compound, symmetry, method, n_e − n_o
Ba4Se3S, Pm-3m, PBEsol, 0.000